Computed values

Compound, Symmetry, Functional, Result
Cs3TlMn2I8, P-3m1, r2SCAN+U+rVV10, magnitude of m_s(Mn) with SOC 4.46 μ_B
AgPuTeSe, C2/m, r2SCAN+rVV10, magnitude of m_s(Pu) with SOC 4.65 μ_B
CsTl2CuBr5, I4/mcm, r2SCAN+rVV10, magnitude of m_s(Cu) with SOC 0.35 μ_B
Rb2Pa2UTe6, C2/m, r2SCAN+rVV10, magnitude of m_s(Pa) with SOC 1.17 μ_B; magnitude of m_s(U) with SOC 2.57 μ_B; net spin moment μ_S from a spin-orbit calculation 5.74 μB per formula unit
FeNiIr2, I4/mmm, DFT-r2SCAN, magnitude of m_s(Fe) with SOC 3.08 μ_B; magnitude of m_s(Ni) with SOC 0.80 μ_B
TlCuMnTeSe2, P21/m, DFT-r2SCAN, magnitude of m_s(Mn) with SOC 3.68 μ_B; magnitude of m_s(Te) with SOC 0.16 μ_B; magnitude of m_s(Se) with SOC 0.13 μ_B; net spin moment μ_S from a spin-orbit calculation 3.18 μB per formula unit
K3Yb(BO3)2, Pnnm, DFT-r2SCAN, magnitude of m_s(Yb) with SOC 0.85 μ_B; net spin moment μ_S from a spin-orbit calculation 0.91 μB per formula unit
TlCuPdF5, Imma, DFT-r2SCAN, magnitude of m_s(Cu) with SOC 0.75 μ_B
Y3CoIn3Sn2, P-62m, DFT-r2SCAN, magnitude of m_s(Co) with SOC 1.29 μ_B
Tl2NiIrO6, C2/m, r2SCAN+U, magnitude of m_s(Ni) with SOC 1.69 μ_B; magnitude of m_s(Ir) with SOC 0.36 μ_B
Rb2NaUTe4, P2/m, r2SCAN+rVV10, magnitude of m_s(U) with SOC 1.55 μ_B
EuHf(SO4)3, R3c, DFT-r2SCAN, magnitude of m_s(Eu) with SOC 6.70 μ_B; net spin moment μ_S from a spin-orbit calculation 6.98 μB per formula unit
Tl3Zn2VF9, P-3m1, r2SCAN+U, magnitude of m_s(V) with SOC 2.29 μ_B; net spin moment μ_S from a spin-orbit calculation 3.00 μB per formula unit
NpCl4F, I4/m, r2SCAN+rVV10, magnitude of m_s(Np) with SOC 1.86 μ_B
Zn2NiPaO6, C2/c, r2SCAN+U, magnitude of m_s(Ni) with SOC 1.15 μ_B; net spin moment μ_S from a spin-orbit calculation 1.02 μB per formula unit
Tl3La2US6, C2/m, r2SCAN+rVV10, magnitude of m_s(U) with SOC 2.34 μ_B